{"formula": "Mo2MnB2", "sg": "Immm", "xc": "DFT-r2SCAN", "E_above_hull [meV atom⁻¹]": 70, "cohesion energy [eV atom⁻¹]": 5.80, "density of states at the Fermi level [per eV per atom]": 0.46, "bare Sommerfeld coefficient [mJ/(mol K²)]": 5.45, "volumetric mass density [g/cm^3]": 8.44}
{"formula": "A15 Mo3Pt", "xc": "PBEsol+DMFT", "γel [mJ/(mol K²)]": 11.468}